Calculated properties

MACE-MPA-0 (machine-learned potential) gives orthorhombic Ta₃O₂ (Aem2, No. 39) a unit cell volume of 559.9 Å³ and a number of formula units Z of 8.
r2SCAN, at 300 K with vibrations gives B1 LiF a cell volume (8 atoms) of 66.24 Å³ and a volume per atom of 8.280 Å³.
DFT (PBEsol) gives rhombohedral CdMgSeTe (R3m, No. 160) a unit cell volume (hexagonal axes) of 363.0 Å³ and a number of formula units Z of 3.
MACE-MPA-0 (machine-learned potential) gives tetragonal BiNbO₄ (I4₁/a, No. 88) a unit-cell volume of 330.5 Å³ and a number of atoms in the cell of 24.
Stillinger-Weber (force field) predicts that monoclinic ordered Zn₀.₅Cd₀.₂₅Hg₀.₂₅S₀.₇₅Se₀.₂₅ (Pm, No. 6) has a conventional cell volume (8 atoms) of 185.0 Å³ and a volume per atom of 23.12 Å³.
BLYP gives monoclinic IrPdNi₂Si₄ (Pm, No. 6) a cell volume (8 atoms) of 116.2 Å³.
DFT (PBE) gives NaCl-type MgSe a unit cell volume (Z = 4) of 166.9 Å³ and a volume per atom of 20.87 Å³.
r2SCAN meta-GGA predicts that FeRhAl2 (P4/mmm) has a volume of the conventional unit cell (Z = 1) of 49.29 Å³.
r2SCAN meta-GGA predicts that orthorhombic AgCuS (Cmcm, No. 63) has a volume of the unit cell (12 atoms) of 219.9 Å³.
rev-vdW-DF2 gives orthorhombic AsSI (Pnma, No. 62) a unit-cell volume (12 atoms) of 324.7 Å³.
r2SCAN+rVV10 gives monoclinic SrCaAs₂O₇ (C2, No. 5) a unit-cell volume (Z = 2) of 329.8 Å³.
PET-OMat-S (machine-learned potential) predicts that Pb3Si3C4Ge2 (Cm) has a conventional cell volume (Z = 2) of 434.2 Å³ and a volume per atom of 18.09 Å³.
HSE06 hybrid DFT predicts that tetragonal NaRbK₂OI₂ (I4mm, No. 107) has a unit cell volume (Z = 2) of 490.3 Å³ and a volume per atom of 35.02 Å³.
revPBE predicts that C1b MnPtSb has a volume of the unit cell of 248.1 Å³, a number of formula units Z of 4 and a volume per atom of 20.67 Å³.
r2SCAN+D3(BJ) predicts that C3H3BrN2S3 (P21/m) has a unit cell volume (Z = 2) of 390.8 Å³.
PET-OMat-S (machine-learned potential) predicts that tetragonal Mn₂Sn (P4/nmm, No. 129) has a unit cell volume (Z = 2) of 100.1 Å³.
r2SCAN meta-GGA predicts that Ni5Pt4 (C2/m) has a unit cell volume (18 atoms) of 234.9 Å³.
PET-OMat-S (machine-learned potential) gives tetragonal NbAs (I4₁md, No. 109) a volume of the conventional unit cell of 142.9 Å³ and a number of atoms in the cell of 8.
WC gives hexagonal WO₃ (P6/mmm, No. 191) a volume of the conventional unit cell (Z = 3) of 181.5 Å³ and a volume per atom of 15.13 Å³.
r2SCAN meta-GGA predicts that orthorhombic LaBO₃ (Pnma, No. 62) has a unit cell volume (Z = 4) of 248.0 Å³ and a volume per atom of 12.40 Å³.
DFT (PBEsol) predicts that trigonal HfMoCN (P3m1, No. 156) has a cell volume V of 42.86 Å³ and a number of formula units Z of 1.
PET-OMat-S (machine-learned potential) predicts that tetragonal Nb₅Mo (P4/mmm, No. 123) has a volume of the unit cell of 106.9 Å³ and a number of formula units Z of 1.
r2SCAN meta-GGA predicts that trigonal ScHf₄Ti₂C (P-3m1, No. 164) has a conventional cell volume of 152.6 Å³ and a number of atoms in the cell of 8.
DFT (PBEsol) gives L10 PdAg (P4/mmm, No. 123) a cell volume V of 31.01 Å³ and a number of formula units Z of 1.
DFT (PBEsol) gives tetragonal BaHgAsH (P4/nmm, No. 129) a volume of the conventional unit cell (Z = 2) of 172.9 Å³ and a volume per atom of 21.61 Å³.
MACE-MPA-0+D3(BJ) (machine-learned potential) gives orthorhombic Sb₂AsClBr₂ (Pmn2₁, No. 31) a unit-cell volume of 343.8 Å³, a number of atoms in the cell of 12 and a volume per atom of 28.65 Å³.
DFT (PBEsol) gives Y3Sc2BN6 (Cm) a unit cell volume of 304.8 Å³ and a number of formula units Z of 2.
DFT (PBEsol) predicts that Ti4C3As (C2/m) has a cell volume (Z = 2) of 183.9 Å³.
DFT (PBEsol) predicts that rhombohedral KGdS₂ (R-3m, No. 166) has a cell volume V (hexagonal axes) of 307.3 Å³ and a number of formula units Z of 3.
r2SCAN+rVV10 predicts that triclinic Cd₄ZnBe₃S₈ (P1, No. 1) has a conventional cell volume (Z = 1) of 314.2 Å³.
r2SCAN meta-GGA gives Ba2DyAg5S6 (C2/m) a unit cell volume of 651.0 Å³ and a number of formula units Z of 2.
r2SCAN meta-GGA gives Y2Fe3Ge5 (Ibam) a volume of the conventional unit cell of 664.8 Å³ and a number of atoms in the cell of 40.